Simulation summary

Q: What does r2SCAN give for CdSiF6 (#148)?
A: The unit cell volume (hexagonal axes) is 295.0 Å³ and the number of atoms in the cell is 24.

Q: What does SCAN give for zinc-blende SnC (#216)?
A: The volume of the unit cell is 128.1 Å³, the number of atoms in the cell is 8 and the volume per atom is 16.01 Å³.

Task: estimate the r2SCAN result for Sr3Al8 (I4/mmm).
Answer: cell volume 536.6 Å³ and number of atoms in the cell 22

Task: estimate the MS-B86bl result for SrVF6 (#225).
Answer: unit-cell volume (32 atoms) 646.5 Å³ and volume per atom 20.20 Å³